PBEsol+D3(BJ) run on AlGaSrSe4 (P4/nbm) finished: unit-cell volume (14 atoms) = 345.3 Å³, volume per atom = 24.66 Å³
DFT-PBE run on NiIr2 (P-3m1) finished: unit-cell volume (Z = 1) = 40.42 Å³